Simulation summary

## Al2Ni5Ti (space group No. 139)
DFT (r2SCAN) results
absorption of a small sphere in water (400 to 700 nm): 12 μm²/μm³
absorption of a small sphere in water (700 to 1350 nm): 3.5 μm²/μm³

## Cl6NaNbTl (space group No. 163)
hybrid DFT (HSE06) results
calculated band gap: 1.35 eV

## Ni2FeSbO6 (space group R3)
r²SCAN+U results
formation energy: -1.51 eV per atom

## RbKPuO4 (space group Cmcm)
r²SCAN shifted to the HSE06 gap results
refractive index at long wavelengths: 1.92
electronic permittivity: 3.70
refractive index at 589 nm: 1.99
birefringence at long wavelengths: 0.012
birefringence at 589 nm: 0.029
onset of direct absorption at 1 per μm: 2.83 eV

## NaSbTe2 (space group No. 166)
r²SCAN+rVV10 results
bulk modulus: 34 GPa

## BiSiTe3, Ge substitutional on Bi in a sheet, 1 of 6 replaced
DFT (r2SCAN) results
work function: 5.29 eV

## Ag2Ba2CuF14Mg (space group No. 15)
r²SCAN shifted to the HSE06 gap results
refractive index at 589 nm (along b): 1.44
refractive index at 589 nm (at 41° from c): 1.69
refractive index at 589 nm (at 41° from a): 1.95

## CuZn3InS5 (space group P1)
DFT (r2SCAN) results
strongest infrared line: 264 cm-1
strongest infrared line's intensity: 623 km/mol
total infrared intensity: 2492 km/mol
highest polar longitudinal frequency: 350 cm-1

## TiRhP (space group F-43m)
vdW-DF results
bulk modulus: 144 GPa

## Si3Y3Zn2 (space group No. 63)
DFT (r2SCAN) results
absorption of a small sphere in water (400 to 700 nm): 15 μm²/μm³
absorption of a small sphere in water (700 to 1350 nm): 7.6 μm²/μm³

## AlF6Y (space group No. 225), +3% (001) biaxial strain, out-of-plane dimension fixed
DFT (r2SCAN) results
energy relative to the unstrained cell: 22.14 meV/atom
mean in-plane stress, positive in tension: 6.953 GPa

## K2TeS3 (space group P21/c)
r²SCAN+rVV10 results
gap slope with pressure: -111 meV/GPa
calculated gap slope with log volume: 1.62 eV
hydrostatic bulk modulus: 14.6 GPa